DFT results

[r²SCAN+U, with HSE06's ε∞] Bi17W3O33 in No. 1: maximum zone-center phonon frequency with LO-TO splitting = 854 cm⁻¹, greatest of the three principal refractive indices = 2.53